First-principles data

compound & symmetry & case & method & paramagnetic gap from the DMFT optics calculation [eV] & DMFT reflectance at 5000 nm [%] & absorption coefficient at a wavelength of 5000 nm from dynamical mean-field theory [per μm] & optical spectral weight ratio SW_DMFT/SW_band (0.5 eV cutoff) [%] & solar absorptance α$_s$ of a planar surface (DMFT) [%] & visible light transmittance of a 10 nm metal film (DMFT) [%] \\
\hline
CrFe$_2$B$_{12}$ & No. 58 & double counting: fixed, bands: r2scan, kelvin: 600, wavelength: 5000 & r2SCAN+DMFT at 600 K with a fixed double counting & 0.0 & 79 & 20.7 & 102 & 56 & 28 \\